First-principles data

compound  space group  case  method  remark  result
Cs2Si2Se5  C2/c  -  r2SCAN+rVV10  -  distance to the next valence band 0.00 eV
Ca5AuGa2  I4/mcm  -  DFT-r2SCAN  -  states at the Fermi level per eV per atom of its element (Ca 3d) 0.49; states at the Fermi level per eV per atom of its element (Au 5d) 0.029; states at the Fermi level per eV per atom of its element (Ga 4s) 0.016; states at the Fermi level per eV per atom of its element (Ga 4p) 0.85
HfTiMnIn  P4mm  -  DFT-r2SCAN  -  Curie temperature 1200 K; mean field temperature 1740 K; Curie Weiss temperature 1740 K; magnon bandwidth 460 meV
PrRe4Si2  Cmmm  -  DFT-r2SCAN  -  wavelength (dip in reflectance) 620 nm; reflectance (dip in reflectance) 41 %
NbSnPt2Se8  P2/m  -  rVV10  -  lowest optical phonon at the zone centre (negative if imaginary) -83.91 cm⁻¹
ZrRu2Si  Fm-3m  under 1.5 GPa pressure  DFT-PBEsol  -  lowest optical phonon at the zone centre (negative if imaginary) 222.4 cm⁻¹; mean lattice thermal conductivity at 300 K 15.83 W/(m K); mean lattice thermal conductivity at 300 K with a single isotope of each element 17.76 W/(m K)
Ta3V2C5  R-3m  neutral C vacancy (next to 6 V), 40-atom cell, from the pure elements  DFT-HSE06  doubtful: it includes the strain energy of another functional's geometry  formation energy -0.78 eV
TaWCrMn  F-43m  -  DFT-r2SCAN  -  states at the Fermi level per eV per atom of its element (Ta 5d) 0.16; states at the Fermi level per eV per atom of its element (W 5d) 0.12; states at the Fermi level per eV per atom of its element (Cr 3d) 0.40; states at the Fermi level per eV per atom of its element (Mn 3d) 0.23
ThRhGa  P-62m  -  DFT-r2SCAN  -  resistivity at 300 K (a) 60 μΩ cm; resistivity at 300 K (c) 36 μΩ cm
LaCu2CmO4  P-3m1  -  DFT-HSE06  -  calculated band gap 3.80 eV
Sn5Si2C  P3m1  -  PET-OMAD-S (machine-learned potential)  -  lowest optical phonon at the zone centre (negative if imaginary) 25.93 cm⁻¹
ZrP2O7  Pnnm  -  DFT-r2SCAN  -  calculated smallest direct gap 4.902 eV
Y4C7  P21/c  -  DFT-HSE06  -  calculated least direct gap 0.67 eV; calculated band gap with spin-orbit coupling 0.31 eV; calculated least direct gap with spin-orbit coupling 0.67 eV
TlTbS2  R-3m  -  r2SCAN+rVV10  4f levels left out  energy above hull 0.0 meV/atom; density 6.85 g/cm³; formation energy with spin-orbit coupling -1.698 eV/atom
CaLa2Pt4Ga3  P-4m2  -  DFT-r2SCAN  -  permittivity at 633 nm (ε1) -0.39; permittivity at 633 nm (ε2) 12
Cd2Sn2AsP3  C2  -  r2SCAN+rVV10  -  bulk modulus 65 GPa
Cu2CdSiS4  Pmn21  Cu_Cd center  r2SCAN with HSE06 band edges  -  transition level above valence band (0/-1) 0.13 eV; transition level below conduction band (0/-1) 2.20 eV
Zr2RuGe2 (100)  P4/mbm  d_slab = 9.7 Å  DFT-r2SCAN  -  work function 3.97 eV
Ni2IrPt  P4/mmm  -  DFT-r2SCAN  -  states at Fermi level with spin-orbit coupling 0.85 per eV per atom; cohesive energy with spin-orbit coupling 5.21 eV/atom
CuPd4In  Cmmm  -  DFT-PBEsol  -  formation energy -0.31 eV/atom
SrZrTeO6  P-31c  evaluated at temperature T = 300 K  DFT-r2SCAN  -  frequency below which heat is carried (50%) 57 cm-1; frequency below which heat is carried (90%) 166 cm-1
Hg2ZnSeTe2  Imm2  -  DFT-r2SCAN  -  lattice constant a 4.414 Å; lattice constant b 4.452 Å; lattice constant c 18.91 Å; density 7.158 g/cm³; mean distance to the nearest neighbour 2.676 Å; shortest distance from Se to its first shell of neighbours 2.533 Å
GdY7Si8O28  P1  -  PBE0  -  calculated band gap 7.80 eV
Rb6SrBr8  R-3  -  r2SCAN+rVV10  -  distance to the next valence band 0.00 eV